| crystal | symmetry | system | theory | α²F-weighted log-average phonon energy from r2SCAN, including any correction for SOC [meV] | London penetration depth λ_L in the clean limit [nm] | clean-limit coherence length (r2SCAN, with any SOC correction) [nm] | λ⟨ω²⟩ (r2SCAN, with any SOC correction) [meV²] |
|---|---|---|---|---|---|---|---|
| YZr2N3 | P4/mmm, tetragonal | spin-orbit: if heavy | r2SCAN | 26.8 | 43 | 56 | 1030 |